First-principles data

* orthorhombic Sr$_{2}$Ru$_{4}$Si$_{3}$Ge in Amm2: PBEsol+DMFT linear specific heat coefficient γ 8.95 mJ/(mol K²)
* trigonal Sc$_{3}$TiBi$_{2}$P$_{2}$ in P3m1: PBEsol+DMFT linear specific heat coefficient γ 16.728 mJ/(mol K²)
* tetragonal Fe$_{2}$CuAl$_{3}$ in P4/mmm: PBEsol+DMFT linear specific heat coefficient γ 18.228 mJ/(mol K²)
* (10$\bar{1}$0)-oriented hexagonal Y$_{3}$RhGa$_{3}$Sn$_{2}$ surface in P$\bar{6}$2m, 6.2 Å thick film: PBEsol+DMFT linear specific heat coefficient γ 14.742 mJ/(mol K²)